Calculated properties

cubic ScAgCuCd (No. 216) / DFT-PBEsol / conventional cell volume: 272.8 Å³ / number of formula units Z: 4
monoclinic MnO(OH) (No. 4) / r2SCAN+U+rVV10 / cell volume V: 66.24 Å³ / number of atoms in the cell: 8 / volume per atom: 8.280 Å³
monoclinic P4S9 (No. 14) / r2SCAN+D3(BJ) / volume of the conventional unit cell (52 atoms): 1295 Å³
monoclinic SrCu2(SeO3)2Cl2 (No. 4) / r2SCAN+U / volume of the unit cell: 416.8 Å³ / number of atoms in the cell: 26 / volume per atom: 16.03 Å³
Ta6IrPd (I4/mmm) / r2SCAN+SOC / cell volume (16 atoms): 273.3 Å³ / volume per atom: 17.08 Å³
monoclinic HfMoSn2S8 (No. 12) / optB88-vdW / volume of the unit cell (24 atoms): 558.2 Å³
triclinic ordered SnS1.5Se0.5 (No. 2) / rev-vdW-DF2 / volume of the conventional unit cell: 292.4 Å³ / number of atoms in the cell: 12 / volume per atom: 24.36 Å³
tetragonal ZrZnAl2 (No. 123) / DFT-r2SCAN / volume of the conventional unit cell: 66.84 Å³ / number of formula units Z: 1
trigonal HfPtS2Se2 (No. 164) / rev-vdW-DF2 / cell volume V: 133.2 Å³ / number of atoms in the cell: 6
trigonal GaAl3As2Sb2 (No. 156) / MS-B86bl / conventional cell volume: 213.0 Å³ / number of formula units Z: 1 / volume per atom: 26.63 Å³
Ag4Zn2Ga (Cmmm) / DFT-r2SCAN / cell volume V (14 atoms): 238.6 Å³
Ti2AlSi3 (Amm2) / DFT-r2SCAN / volume of the unit cell (Z = 2): 174.4 Å³
orthorhombic Si7C7H4 (No. 38) / r2SCAN+rVV10 / cell volume V: 355.0 Å³ / number of formula units Z: 2 / volume per atom: 9.860 Å³
SrCaPb2O6 (Imm2) / DFT-PBE / unit cell volume: 309.2 Å³ / number of formula units Z: 2
tetragonal MgAg2SnTe4 (No. 121) / DFT-HSE06 / cell volume V (16 atoms): 539.5 Å³ / volume per atom: 33.72 Å³
tetragonal TlCu3Br4 (No. 121) / r2SCAN+rVV10 / volume of the conventional unit cell (16 atoms): 398.4 Å³